First-principles data

We ran r2SCAN+U on the Na<sub>2</sub>CuCrF<sub>7</sub>(110) surface in #62 (outermost layer a half layer of F, subsurface F, F, 2 F, 2 F, Na<sub>4</sub>Cu<sub>2</sub>Cr<sub>2</sub>, 2 F, 2 F, F, F and 2 F) and found that its surface energy is 0.59 J/m2. When ZrIr4Si2 in Pnma is calculated with r2SCAN, the volume is 14.5 Å³/atom. We ran r2SCAN+U on Rb4Cu6O5 in P-62c and found that its magnetic moment is 0.00 μB/atom. When ScHfZrCu in #99 is calculated with r2SCAN, the mean Bader charge (Sc) is 1.26 e, the mean Bader charge (Hf) is 0.59 e, the mean Bader charge (Zr) is -0.14 e and the mean Bader charge (Cu) is -1.53 e. We ran r2SCAN on HfNb<sub>3</sub>O<sub>6</sub> in #148 (at a temperature of 600 K) and found that its lattice thermal conductivity (a) is 5.8 W/(m K), its lattice thermal conductivity (b) is 5.8 W/(m K) and its lattice thermal conductivity (c) is 6.5 W/(m K). We ran G0W0@r2SCAN on LaSm<sub>3</sub>O<sub>6</sub> in #8 (remark: 4f levels left out) and found that its computed band gap by G0W0 is 5.81 eV. We ran an optimally tuned hybrid (PBE-based, with a spin-orbit correction) on tetragonal Li2PbSiS4 in I-42m and found that its computed excess of the least direct gap over the band gap, by the optimally tuned hybrid is 0.07 eV. When Mg2Zr3Pd3 in P63/mcm is calculated with r2SCAN, the plasma energy is 2.9 eV, the root mean square Fermi speed is 0.23 ×10⁶ m/s, the states of both spins at Fermi level is 1.16 per eV per atom, the electron phonon coupling lambda is 0.99, the transport electron phonon coupling is 0.92 and the phonon energy below which half of the transport coupling lies is 14 meV. When PbTi<sub>3</sub>O<sub>7</sub> in #11 is calculated with r2SCAN+rVV10, the shear modulus is 75 GPa and the Young's modulus is 194 GPa. When Mo<sub>2</sub>AsS<sub>2</sub> in #11 is calculated with r2SCAN, the shear modulus is 61 GPa and the Young's modulus is 153 GPa. We ran r2SCAN on double perovskite barium manganese tungstate (remark: not the ground state) and found that its Poisson's ratio (Hill average) is 0.296, its longitudinal speed of sound in a polycrystal is 5.525 km/s, its transverse speed of sound in a polycrystal is 2.972 km/s and its elastic Debye temperature is 411.3 K. When Pd3Be in Cmcm is calculated with r2SCAN, the mean Bader basin volume (Pd) is 16.7 Å³ and the mean Bader basin volume (Be) is 2.2 Å³. When monoclinic NaPu4O12 in C2/m is calculated with r2SCAN, the net spin moment (with spin-orbit coupling) is 8.41 μB per formula unit. We ran r2SCAN+rVV10 on CdSe (cadmium selenide) in #176 and found that its distance to the next valence band is 0.12 eV. When InUBr<sub>6</sub> in #148 is calculated with r2SCAN+U shifted to the HSE06 gap, the refractive index at 589 nm (across c) is 1.32 and the refractive index at 589 nm (along c) is 1.62. We ran r2SCAN on BaY<sub>2</sub>Mg<sub>3</sub> in #123 and found that its wavelength (dip in reflectance) is 580 nm and its reflectance (dip in reflectance) is 50 %.